PET-OMAD-S (machine-learned potential) predicts that ordered Hf0.5Zr0.5C (P4/mmm) has a cell volume V (4 atoms) of 49.95 Å³.
r2SCAN meta-GGA predicts that Ti5Pt5GaGe2Si2 (I-4m2) has a cell volume V of 519.3 Å³, a number of formula units Z of 2 and a volume per atom of 17.31 Å³.